Task: estimate the r2SCAN+U result for MnGa4O8 (space group C2/m).
Answer: valence band edge splitting ΔE_v between spin channels 0.01 eV and spin splitting between the conduction band edges 0.89 eV

Task: estimate the MACE-MPA-0 (machine-learned potential) result for tetragonal Ba3La (space group I4/mmm).
Answer: second-order elastic constant C11 15.34 GPa, second-order elastic constant C12 10.66 GPa, second-order elastic constant C13 10.47 GPa, second-order elastic constant C33 6.45 GPa and second-order elastic constant C44 9.13 GPa

Q: What does r2SCAN meta-GGA give for FeBe3 (space group I4/mmm) (no spin)?
A: The mean atomic volume is 8 A^3/atom.

Task: estimate the r2SCAN meta-GGA result for tetragonal Al2Cu4TiZn (space group P4/mmm).
Answer: shortest Cu–Al bond length 2.55 Å, shortest Cu–Zn bond length 2.55 Å and shortest Ti–Cu bond length 2.63 Å

Task: estimate the WC result for tetragonal Be4Te5Zn (space group I-4m2) (remark: doubtful: it includes the strain energy of another functional's geometry).
Answer: heat of formation -0.4 eV/atom

Q: What does r2SCAN+SOC give for trigonal Mg2Pd3Sb (space group P-3m1) (+2.4% (0001) biaxial strain, out-of-plane dimension fixed) (remark: doubtful)?
A: The ΔE vs. the undeformed cell is 14.82 meV per atom.

Task: estimate the r2SCAN meta-GGA result for rhombohedral C3Si5 (space group R3m) (+1% uniaxial strain parallel to [0001]) (remark: without LO-TO splitting).
Answer: ω_max(Γ) 802 cm^-1

Q: What does r2SCAN meta-GGA give for cubic In2NOY6 (space group Fm-3m)?
A: The average partial charge on yttrium by Bader partitioning is 1.41 e, the average partial charge on indium by Bader partitioning is -2.37 e, the average partial charge on oxygen by Bader partitioning is -1.60 e and the average partial charge on nitrogen by Bader partitioning is -2.13 e.

Q: What does r2SCAN meta-GGA give for monoclinic Au2Cu8Si (space group C2/m)?
A: The ρλ along the worst axis is 10.3 ×10⁻¹⁶ Ω m².

Task: estimate the r2SCAN meta-GGA result for orthorhombic AlInLa3 (space group Cmcm).
Answer: average partial charge on lanthanum by Bader partitioning 0.85 e, average partial charge on indium by Bader partitioning -1.28 e and average partial charge on aluminum by Bader partitioning -1.27 e

Q: What does r2SCAN meta-GGA give for cubic Nb3Rh (space group Fm-3m)?
A: The bare conduction-electron plasma energy E_p is 4.31 eV, the ħω of the lowest plasmon is 10.80 eV, the quasi-static Q_LSPR (−ε_1/ε_2) at 633 nm is 0.37, the opaque-surface solar absorptance α_sol is 29 %, the VLT (10 nm film) is 9 % and the average interband contribution to Im(ε) in the 800–2500 nm range is 72.

Task: estimate the r2SCAN+U and HSE06 result for Sr2FeGaO5 (space group Cmc21) (remark: signs depend on the cell's orientation).
Answer: piezoelectric modulus e15 -0.01 C/m2, piezoelectric modulus e24 0.15 C/m2, piezoelectric modulus e31 -0.31 C/m2, piezoelectric modulus e32 0.42 C/m2 and piezoelectric modulus e33 0.54 C/m2

Q: What does r2SCAN meta-GGA give for monoclinic AgF8Pu2 (space group C2/m)?
A: The total DOS at the Fermi energy calculated with SOC is 0.87 per eV per atom.

Task: estimate the r2SCAN+rVV10 result for Ni5SiTe2 (space group I4/mmm).
Answer: tellurium 5p occupation number per atom 4.3 and occupied Te 5p band centre relative to E_F -3.91 eV

Q: What does r2SCAN + spin-orbit coupling give for holes in the valence band of orthorhombic Ga4O7Sr (space group Pmn2_1) (remark: The holes are so heavy that they may hop rather than move in bands, which the calculation assumes)?
A: The peak thermoelectric power factor per relaxation time at room temperature is 12 ×10¹⁰ W/(m K² s), the peak thermoelectric power factor per relaxation time at 600 K is 13 ×10¹⁰ W/(m K² s) and the peak thermoelectric power factor per relaxation time at 900 K is 14 ×10¹⁰ W/(m K² s).

Q: What does r2SCAN meta-GGA give for orthorhombic Ba7N6Ti (space group Pbcn)?
A: The bulk modulus B_0 is 55 GPa.

Task: estimate the r2SCAN + spin-orbit coupling result for orthorhombic GeRuS (space group Pmn2_1) (remark: The undoped crystal's own electrons and holes change the coefficient by 10 μV/K or more up to 10¹⁸ per cm³ at 600 K and up to 10¹⁹ at 900 K, and the second set's often at heavier doping and lower temperature too. Those values, of which some even have their sign reversed, hang on the gap, and on giving electrons and holes the same relaxation time. r2SCAN usually makes a gap too narrow. HSE06 gives these bands a gap of 1.34 eV).
Answer: undoped Seebeck coefficient at 600 K -55 μV K⁻¹ and undoped Seebeck coefficient at 900 K -126 μV K⁻¹

Q: What does r2SCAN+rVV10 give for monoclinic Na4PbSe6Si2 (space group C2)?
A: The theoretical energy gap is 2.4 eV.

Q: What does r2SCAN meta-GGA give for tetragonal NiPt4Sb3Sr2 (space group P-4m2)?
A: The total magnetic moment per atom is 0.1 Bohr magnetons per atom.

Q: What does r2SCAN+U give for tetragonal F2InOW (space group P4/mmm)?
A: The shortest W–O bond length is 2.06 Å, the shortest W–F bond length is 2.13 Å and the shortest In–F bond length is 2.97 Å.

Q: What does r2SCAN meta-GGA give for Gd2YMg3RhIr2 (space group Amm2)?
A: The ρλ along the worst axis is 35.6 ×10⁻¹⁶ Ω m².

Task: estimate the HSE06 + spin-orbit coupling result for holes in the valence band of monoclinic CAS2 (space group P2_1) (remark: The holes are so heavy that they may hop rather than move in bands, which the calculation assumes).
Answer: peak thermoelectric power factor per relaxation time at room temperature 6.2 ×10¹⁰ W/(m K² s), peak thermoelectric power factor per relaxation time at 600 K 8.2 ×10¹⁰ W/(m K² s) and peak thermoelectric power factor per relaxation time at 900 K 9.3 ×10¹⁰ W/(m K² s)

Task: estimate the rev-vdW-DF2 result for Ta2Nb2Ru5Co (space group Cm).
Answer: electronic density of states near the Fermi level (within about 0.4 eV) 0.648 states/eV per atom

Q: What does r2SCAN meta-GGA give for triclinic KCa2(HPO4)(H2PO4)3·2H2O (space group P1)?
A: The heat of formation is -2.0 eV/atom.